SevenNet-l3i5 (machine-learned potential) gives lithium silver gallium oxide (LiAg₂Ga₃O₆) [C2/m, #12] a volume of the unit cell (24 atoms) of 292.3 Å³. HSEsol gives stannite Cu₂GeTe₄Zn a volume of the unit cell of 423.9 Å³ and a number of formula units Z of 2. r²SCAN gives cobalt gallium aluminum oxide (CoGaAl₂O₆) [Cm, #8] a volume of the unit cell of 191.4 Å³ and a number of formula units Z of 2. r2SCAN+rVV10 gives As₄Ca₅P₄ [C2/m, #12] a volume of the unit cell (Z = 2) of 612.8 Å³. MS1 predicts that tantalum diphosphide (TaP₂) [P6/mmm, #191] has a volume of the unit cell of 43.28 Å³ and a number of formula units Z of 1. PET-OMat-S (machine-learned potential) gives CdPbSTe [R3m, #160] a volume of the unit cell (hexagonal axes) of 332.9 Å³ and a number of atoms in the cell of 12. r²SCAN gives KZnP [P-6m2] a volume of the unit cell (3 atoms) of 72.78 Å³ and a volume per atom of 24.26 Å³. HSE predicts that HfMnRuRh intermetallic [F-43m, #216] has a volume of the unit cell of 249.8 Å³ and a number of atoms in the cell of 16. r²SCAN gives Na₃Au₃Bi₂ intermetallic [P-3m1, #164] a volume of the unit cell of 242.6 Å³ and a number of atoms in the cell of 8. PET-MAD-S 1.6 (machine-learned potential) predicts that CdPb₂SSn₃Te₅ [P1, #1] has a volume of the unit cell (12 atoms) of 385.1 Å³. r²SCAN predicts that CaFS [Cmce, #64] has a volume of the unit cell of 412.8 Å³ and a number of atoms in the cell of 24. r²SCAN predicts that GeO₈Si₂Sn [Cmmm, #65] has a volume of the unit cell (24 atoms) of 221.1 Å³.